tetragonal Mn3Rh12Ir [P4/mmm] | r2SCAN | DOS at E_F 1.01 per eV per atom
BaTi(PO4)2 [C2/m] | r2SCAN | magnetic moment per atom 0.00 Bohr magnetons per atom
cubic Y4MgCo [F-43m] | r²SCAN, from the Fermi surface | average plasma frequency ω_p 0.84 eV
hexagonal Ti5Si3, Ba as a dilute alloying solute | r2SCAN (remark: it replaces Ti) | dissolution energy at saturation 4.39 eV | solute relaxation volume 16.8 Å³ per solute atom
Mn3Sb2O4I4 [Cmce] | r²SCAN+U+rVV10 | maximum integrated spin magnetization within an atomic sphere 4.04 Bohr magnetons | average spin splitting in the highest 1 eV of occupied states 0.009 eV | mean spin-splitting energy over the first 1 eV of the unoccupied bands 0.00 eV | energy difference E_non-AM − E_AM between the most stable non-altermagnetic and altermagnetic orders 0.3 meV per magnetic atom
rhombohedral Bi4Te2S [R-3m] | HSE06 with spin-orbit coupling | energy gap E_g from HSE06 with spin-orbit interaction 0.00 eV | topological gap (HSE06) 0.00 eV
orthorhombic Zr2IrPt [Pmc2_1] | r2SCAN | plasma frequency ω_p 3.36 eV | rms Fermi velocity ⟨v_F²⟩^(1/2) 3.26 ×10⁵ m/s | electrical resistivity times electron MFP 15.3 ×10⁻¹⁶ Ω m² | minimum plasma frequency 3.01 eV | maximum plasma frequency 3.60 eV | best-axis ρλ 13.4 ×10⁻¹⁶ Ω m²
Mo6ZnSi [Pm-3] | r²SCAN+DMFT at 600 K with a fixed double counting | proportion of states on the magnetic ions at the poorer edge of the DMFT band gap, defined as 0 if the gap is absent or set by a broad band 0.00 %
Pm-3m LuMg(110) on P63mc ZnO(11-20) | r²SCAN+rVV10 (remark: this method failed a lab check: work of separation) | work per unit area to separate the interface into two free surfaces 3.40 J/m²
orthorhombic Ba2SrAs4(101) surface [Fdd2], As-terminated, with As and 2 Ba beneath, from the bulk band edges | r²SCAN+rVV10 | E_vac − E_CBM 2.66 eV
tetragonal YAgO [P4/nmm] | r2SCAN | plasma frequency ω_p 1.62 eV | rms Fermi velocity ⟨v_F²⟩^(1/2) 4.67 ×10⁵ m/s | electrical resistivity times electron MFP 101 ×10⁻¹⁶ Ω m² | minimum plasma frequency 0.66 eV | maximum plasma frequency 1.93 eV | best-axis ρλ 75.0 ×10⁻¹⁶ Ω m²
triclinic C15H16N2O4 [P-1] | r²SCAN+rVV10 | average electron effective mass 3.90 mₑ
orthorhombic Ni2InP [Pmmn] | r2SCAN | P 3p PDOS per atom integrated over occupied states 3.7 | P 3p-band center vs. E_F (occupied states) -5.10 eV
ZrTi2H4 [Fd-3m] | r2SCAN | −Re(ε)/Im(ε) at a wavelength of 633 nm 0.68 | α_s (opaque sample) 39 % | light transmittance τ_v of a 10 nm layer 31 % | average interband ε₂ between 800 and 2500 nm 43
monoclinic Au6Zn5Sn [P2/m] | r2SCAN | gold 5d density of states at the Fermi energy per eV per gold atom 0.064 | zinc 3d density of states at the Fermi energy per eV per zinc atom 0.006 | tin 5s density of states at the Fermi energy per eV per tin atom 0.10 | tin 5p density of states at the Fermi energy per eV per tin atom 0.38
beta-AgBiSe2, missing Se atom (v_Se) | r²SCAN with HSE06 band edges (remark: further charges may be stable) | zero-phonon line for hole capture in charge state +1 0.44 eV | Franck–Condon relaxation energy on hole trapping by the +1 charge state 0.29 eV | mean phonon energy E_ph for capture of a hole by the +1 charge state 12 meV | lower bound on the HR factor for hole capture at charge +1 23.4 | classical activation barrier to radiationless hole capture at a centre of charge +1 0.02 eV
rhombohedral Ba2Mg3Ga [R-3m] | r2SCAN | plasma frequency ω_p 3.34 eV | rms Fermi velocity ⟨v_F²⟩^(1/2) 4.04 ×10⁵ m/s | electrical resistivity times electron MFP 19.3 ×10⁻¹⁶ Ω m² | minimum plasma frequency 3.19 eV | maximum plasma frequency 3.63 eV | best-axis ρλ 16.4 ×10⁻¹⁶ Ω m²
orthorhombic SrSn3Ti4O12 [Amm2], pressurized to 8 GPa | HSE06 | calculated minimum direct energy gap 1.953 eV
monoclinic Na2Au2Si [C2/c] | r2SCAN | ρ × λ (worst axis) 40.8 ×10⁻¹⁶ Ω m²
ScCo3Ge2 [P6/mmm] | r2SCAN | mean atomic volume 13.7 Å³/atom
orthorhombic Mg3MnPt4 [Pmma] | r2SCAN | DOS at the Fermi level (SOC included) 0.21 per eV per atom | spin-orbit-corrected cohesive energy E_coh 4.41 eV atom⁻¹
tetragonal AgCuGa2Se4 [I-4] | r2SCAN (remark: without LO-TO splitting) | highest Γ-point phonon frequency 248 cm-1
tetragonal FeGa3 [P4_2/mnm] | MACE-MPA-0 (machine-learned potential) | softest optical mode frequency at q = 0 (negative if unstable) 43.55 cm-1
rhombohedral AgCoTe2 [R-3m] | r²SCAN+rVV10 | ρ × λ (worst axis) 48.2 ×10⁻¹⁶ Ω m²